DFT results

Formula  Space group  Theory  Result  experiment
NaO2  Pbca  r²SCAN  hull distance 0.0 meV/atom; E<sub>coh</sub> 3.11 eV/atom; crystal density 2.39 g/cc  NaO2 (Fm-3m): density = 2.2 g/cm³
CoNb<sub>2</sub>(P<sub>2</sub>O<sub>7</sub>)<sub>3</sub>  P2<sub>1</sub>/c  r2SCAN+U  hull distance 0.0 meV/atom; crystal density 3.19 g/cc  -